Simulation summary

NaSrAs (P-62m) was studied in r2SCAN+rVV10, where its net magnetic moment equals 0.00 μB per formula unit.

Bi2TeO6 (P21/c) was studied in r2SCANh, where its net magnetic moment equals 0.00 μB per formula unit.

Ba2N2At (C2/c) was studied in r2SCAN+rVV10, where its net magnetic moment equals 0.00 μB per formula unit.

Within r2SCAN meta-GGA, triclinic Be<sub>8</sub>Hg<sub>2</sub>Po<sub>7</sub>Te<sub>3</sub> (P1, No. 1) is found to have a net magnetic moment of 0.00 μB per formula unit.

Within r2SCAN meta-GGA, orthorhombic CaRu<sub>2</sub>O<sub>5</sub> (Pbam, No. 55) is found to have a net magnetic moment of 0.00 μB per formula unit.

Within r2SCAN meta-GGA, monoclinic CrTiTe<sub>4</sub> (C2/m, No. 12) (remark: the magnetic order is undecided) is found to have a net magnetic moment of 2.62 μB per formula unit.

orthorhombic K<sub>4</sub>AgBiSe (Imma, No. 74) was studied in r2SCAN+rVV10, where its net magnetic moment equals 0.00 μB per formula unit.

rhombohedral Fe<sub>3</sub>Co<sub>3</sub>Si<sub>2</sub> (R3m, No. 160) was studied in MS2, where its net magnetic moment equals 11.03 μB per formula unit.

cubic Sr<sub>2</sub>TiGeO<sub>6</sub> (Fm-3m, No. 225) was studied in HSE06 hybrid DFT, where its net magnetic moment equals 0.00 μB per formula unit.

Within r2SCAN meta-GGA, hexagonal Cu<sub>2</sub>O (P6<sub>4</sub>22, No. 181) is found to have a net magnetic moment of 0.00 μB per formula unit.

cubic GdNiAg<sub>12</sub> (Fm-3c, No. 226) was studied in PBE+U (remark: another spin order may be lower), where its net magnetic moment equals 7.67 μB per formula unit.

UWB4 (Cmmm) was studied in DFT (PBEsol) (remark: doubtful; other calculations of this phase find no net moment), where its net magnetic moment equals 0.7 μB per formula unit.

hexagonal Bi<sub>2</sub>CrS<sub>4</sub> (P6<sub>3</sub>/mmc, No. 194) was studied in r2SCAN+rVV10 (remark: the magnetic order is undecided), where its net magnetic moment equals 0.00 μB per formula unit.

tetragonal Pt<sub>4</sub>SeS<sub>3</sub> (P-4m2, No. 115) was studied in r2SCAN meta-GGA, where its net magnetic moment equals 0.00 μB per formula unit.

double perovskite Sr<sub>2</sub>CuWO<sub>6</sub> was studied in HSE06 hybrid DFT, where its net magnetic moment equals 0.00 μB per formula unit.

B1 RbF was studied in r2SCAN+rVV10, where its net magnetic moment equals 0.00 μB per formula unit.

trigonal WTiCrC<sub>3</sub> (P3m1, No. 156) was studied in HSE06 hybrid DFT (remark: another spin order may be lower), where its net magnetic moment equals 0.67 μB per formula unit.

rhombohedral AlAsO<sub>3</sub> (R-3, No. 148) was studied in DFT (PBE), where its net magnetic moment equals 0.00 μB per formula unit.

Within r2SCAN meta-GGA, orthorhombic Mn<sub>5</sub>Ru<sub>6</sub>Ge (Cmmm, No. 65) is found to have a net magnetic moment of 15.30 μB per formula unit.

orthorhombic BiTiNbO<sub>6</sub> (Pna2<sub>1</sub>, No. 33) was studied in HSE06 hybrid DFT, where its net magnetic moment equals 0.00 μB per formula unit.

Dy2Se3 (Pnma) was studied in DFT (PBE) (remark: 4f moments left out), where its net magnetic moment equals 0.00 μB per formula unit.

rhombohedral K<sub>3</sub>PS<sub>3</sub> (R3m, No. 160) was studied in r2SCAN meta-GGA, where its net magnetic moment equals 0.00 μB per formula unit.

Within AM05, MnCuIn2 (P4/mmm) (remark: another spin order may be lower) is found to have a net magnetic moment of 2.91 μB per formula unit.

Within rev-vdW-DF2, trigonal WSiP<sub>3</sub> (P-3m1, No. 164) is found to have a net magnetic moment of 0.00 μB per formula unit.